Simulation summary

BaSi6 [Cmcm] by r²SCAN -> bulk resistivity at room temperature 31.0 μΩ cm
cubic titanium nitride (100) on a NaCl-type sodium iodide (100) substrate by r2SCAN+rVV10 with HSE06 band edges (remark: this method failed a lab check: a barrier's change between two metals on one substrate) -> n-type SBH 1.15 eV, p-type SBH 3.32 eV
C14H34CuN4O18S2 [P-1] by r2SCAN+rVV10 -> E above hull 115 meV per atom, cohesive energy (E_coh) 4.37 eV/atom, mass per unit volume 1.76 g/cc
Sc9HfAl2 [P4/mmm] by r²SCAN -> modulus of rigidity (G) 38.2 GPa, elastic modulus (E) 95.8 GPa, Poisson's ratio ν 0.26, mass per unit volume 3.90 g/cc, bulk modulus under hydrostatic loading 65.2 GPa, universal anisotropic index 1.1
TiAlPt10P2 [I4/mmm] by PET-MAD-S 1.6 (machine-learned potential) -> formation energy per atom -0.69 eV/atom
MoPd3Pt4 [I4/mmm] by r²SCAN -> EFG tensor eigenvalue Vzz for Mo -1.52 ×10²¹ V/m², (Vxx − Vyy)/Vzz at the Mo site 0.00, Mo quadrupolar coupling magnitude 0.808 MHz, highest Mo NQR frequency 0.243 MHz
Y3Pt2CuIn3 [P-62m] by r²SCAN -> N(EF) with SOC 0.52 per eV per atom
NbRu2RhAl2 [P4mm] by SG4 -> electronic DOS in a window of about ±0.2 eV centered on the Fermi energy 0.496 states/eV per atom
CaIn2P2 [R-3m] by HSE06+SOC -> undoped electrical conductivity over relaxation time along the a axis at 600 K 5.4e-05 ×10¹⁸ per Ω m s, undoped electrical conductivity over relaxation time along the a axis at 900 K 0.0043 ×10¹⁸ per Ω m s
Mg2GaVN4 [Pmn21] by r²SCAN -> bulk-to-shear modulus ratio 2.23, speed of sound (longitudinal) 7.93 km s⁻¹, transverse sound velocity 4.20 km s⁻¹, Debye sound velocity vD 4.70 km s⁻¹, T_Debye 614 K, minimum lattice thermal conductivity κ_min 1.8 W/m-K
Pt5AgSi [P4/mmm] by r²SCAN -> mean on-site interatomic force constant (IFC) for Pt 151 N/m, mean on-site interatomic force constant (IFC) for Ag 145 N/m, mean on-site interatomic force constant (IFC) for Si 181 N/m
Cr2RhPt [I-4m2] by r²SCAN -> absorptive part of the interband relative permittivity at 3 eV 18, absorptive part of the interband relative permittivity at 5 eV 7.6